DFT results

crystal & symmetry & method & result \\
\hline
orthorhombic Sc$_{2}$NpPuO$_{8}$ & Cmmm & r2SCAN+U & local magnetic moment on Np 1.11 μ_B; local magnetic moment on Pu 3.47 μ_B \\
trigonal KCdUCl$_{6}$ & P$\bar{3}$1c & r2SCAN+U & local magnetic moment on U 2.72 μ_B \\
monoclinic C$_{16}$H$_{12}$FeN$_{6}$S$_{4}$ & P2$_{1}$/c & r2SCAN+rVV10 & local magnetic moment on Fe 3.56 μ_B \\
triclinic C$_{11}$H$_{15}$NO$_{7}$S$_{2}$V & P$\bar{1}$ & r2SCAN+rVV10 & local magnetic moment on V 0.69 μ_B \\
rhombohedral Ac$_{2}$NiCoO$_{6}$ & R$\bar{3}$ & r2SCAN+U & local magnetic moment on Ni 1.53 μ_B; local magnetic moment on Co 1.53 μ_B; local magnetic moment on O -0.04 μ_B \\
FeRh3Ga2 & P-3m1 & DFT-r2SCAN & local magnetic moment on Fe 3.37 μ_B \\
FeNi9Sn2 & P4/mmm & DFT-r2SCAN & local magnetic moment on Fe 3.23 μ_B \\
rhombohedral Tl$_{2}$Cd$_{3}$PuF$_{12}$ & R$\bar{3}$m & r2SCAN+U & local magnetic moment on Pu 3.50 μ_B \\
RbIn2NpI6 & R3 & r2SCAN+U & local magnetic moment on Np 3.87 μ_B \\
Mn2GaCr3O8 & R-3m & r2SCAN+U & local magnetic moment on Mn 4.03 μ_B; local magnetic moment on Cr -2.44 μ_B \\
monoclinic Fe$_{2}$Co$_{3}$Ir$_{2}$ & C2/m & DFT-r2SCAN & local magnetic moment on Fe 2.98 μ_B; local magnetic moment on Ir 0.34 μ_B \\
Li2NbBr6 & R-3 & r2SCAN+rVV10 & local magnetic moment on Nb 0.70 μ_B \\